Simulation summary

At the r²SCAN+U level, Sr$_{4}$MgV$_{3}$O$_{12}$ (I4/mmm) shows an asymptotic Curie temperature of -4.9 K. According to r2SCAN, CaCo$_{2}$In$_{5}$ (Immm) has an asymptotic Curie temperature of -90 K. According to r2SCAN, GeV2S4 (C2/m) (remark: With all its spins parallel, the crystal lies 2.0 meV per spin above this order in r2SCAN, which is far more than in the model. So its spins don't follow the model, and none of these values can be relied on) has an asymptotic Curie temperature of 153 K. According to r²SCAN+U, BaCo$_{2}$(AsO$_{4}$)$_{2}$ (R$\bar{3}$) has an asymptotic Curie temperature of 35 K. Experiment gives it a Curie-Weiss temperature of -90 K (single crystal, along c, Curie-Weiss fit above 150 K). At the r²SCAN+U+rVV10 level, FeIrCl$_{6}$ (P$\bar{3}$1c) shows an asymptotic Curie temperature of -21 K. At the r2SCAN level, RbCoTiS$_{3}$ (P2$_{1}$/m) (remark: With all its spins parallel, the crystal lies 25 meV per spin above this order in r2SCAN, which is far less than in the model. So its spins don't follow the model, and none of these values can be relied on) shows an asymptotic Curie temperature of -323 K. According to r2SCAN, Nb$_{6}$FeCo (Pm$\bar{3}$) has an asymptotic Curie temperature of -266 K. According to r²SCAN+U, Y$_{2}$MgCoO$_{6}$ (P2$_{1}$/c) has an asymptotic Curie temperature of -4.6 K.